Computed values

* SrTa2O6 (space group P-31m): r2SCAN shifted to the HSE06 gap index of refraction at 589 nm for light polarized perpendicular to the c-axis 2.00, real part of the refractive index for E ∥ c at 589 nm 1.89
* V6O5F19 (space group Cm): r2SCAN+U+rVV10 shifted to the HSE06 gap principal refractive index at 589 nm (axis inclined 38° to c) 1.84, n (E ∥ b, λ = 589 nm) 1.90, refractive index n at 37° from [100] (λ = 589 nm) 1.93
* BaSrSn (space group Pnma): r2SCAN shifted to the HSE06 gap refractive index along the a axis at 589 nm 3.18, n (E ∥ b, λ = 589 nm) 3.26, real part of the refractive index for E ∥ c at 589 nm 3.43
* Ba3Cr2SbO9 (space group Ama2): r2SCAN+U shifted to the HSE06 gap refractive index along the a axis at 589 nm 1.43, n (E ∥ b, λ = 589 nm) 2.07, real part of the refractive index for E ∥ c at 589 nm 2.05
* RbSn (space group I41/acd): r2SCAN shifted to the HSE06 gap index of refraction at 589 nm for light polarized perpendicular to the c-axis 4.25, real part of the refractive index for E ∥ c at 589 nm 4.30
* C24H22Cl2N4O6 (space group P-1): r2SCAN+rVV10 shifted to the HSE06 gap refractive index n at 28° from [100] (λ = 589 nm) 1.69, principal refractive index at 589 nm (axis inclined 4° to c) 1.88, refractive index for 589 nm light polarised at an angle of 16° to the b-axis 2.17
* SrTa4O11 (space group P6322): r2SCAN shifted to the HSE06 gap index of refraction at 589 nm for light polarized perpendicular to the c-axis 2.12, real part of the refractive index for E ∥ c at 589 nm 2.19
* BiScCl6 (space group C2): r2SCAN shifted to the HSE06 gap + SOC refractive index at 589 nm normal to the ab plane 1.97, refractive index along the a axis at 589 nm 2.08, n (E ∥ b, λ = 589 nm) 2.08